Formula  Symmetry  Case  Theory  Result
tetragonal CuAgHgGeS4  I-4, no. 82  -  DFT (LDA)  enthalpy of formation -0.4 eV/atom
monoclinic K(NH3)2Cl  C2/c, no. 15  -  r²SCAN+rVV10  cell volume per atom 11 Å^3/atom
rhombohedral LiLu2NbO6  R3, no. 146  -  DFT-PBEsol  wavenumber of the lowest-lying optical phonon at the Brillouin zone centre (negative if imaginary) 109.7 cm^-1; ⟨ε∞⟩ 4.397; mean long-wavelength refractive index 2.097; birefringence (ne − no) -0.066
PtGeSe  Pca21  -  DFT-r2SCAN  electron effective mass for density of states calculations 0.47 mₑ; conduction band effective density of states Nc at room temperature 8e+18 per cm³; energy distance from the lowest conduction band to the next 0.27 eV; hole eff. mass 0.34 mₑ; valence-band density-of-states effective mass 1.0 mₑ; NV (300 K) 2.5e+19 per cm³
tetragonal Ba2BrCl3  P-4m2, no. 115  -  r²SCAN+rVV10  hull distance 46 meV atom⁻¹; crystal binding energy relative to isolated atoms 4.53 eV/atom; D_calc 3.79 g/cm³
triclinic Y4Ga4O11  P1, no. 1  temperature: 300, grain: 20, mass of: Ga, mass: 27.0  Boltzmann equation in r²SCAN, with Ga's mass set to 27  r2SCAN Boltzmann-transport lattice thermal conductivity κ_lat at room temperature, averaged over x, y and z, with the mass of one element artificially changed 3.37 W/mK; lattice thermal conductivity along the most conductive direction at room temperature (BTE, r2SCAN, atomic mass of one element changed) 3.75 W/mK; lowest directional κL at room temperature (r2SCAN, phonon BTE, mass of one element altered) 3.09 W/mK; κL,max/κL,min at room temperature (r²SCAN, BTE, mass of one element modified) 1.21; isotopically pure average lattice thermal conductivity at room temperature (r2SCAN, BTE, one element's mass changed) 3.37 W/mK; average frequency-normalised phonon broadening at room temperature from Boltzmann transport in r2SCAN with a modified mass for one element 3.24 %
rhombohedral K3RbBeAs2  R3m, no. 160  -  SevenNet-0 (machine-learned potential)  enthalpy of formation -0.4 eV/atom
trigonal Ba3Cu4P4  P-3m1, no. 164  -  DFT-r2SCAN  enthalpy of formation -0.7 eV/atom